First-principles data

When Ni2PtIn5 intermetallic (R-3m) is calculated with r2SCAN meta-GGA, the volumetric mass density is 9.57 g/cm^3, the decomposition energy (negative if stable) is 22 meV/atom, the E_coh is 3.72 eV/atom and the electronic density of states at the Fermi level N(EF) is 0.35 per eV per atom.

When Au3Cs3SbP (R3m) is calculated with r2SCAN meta-GGA, the volumetric mass density is 6.67 g/cm^3, the decomposition energy (negative if stable) is -72 meV/atom and the E_coh is 2.88 eV/atom.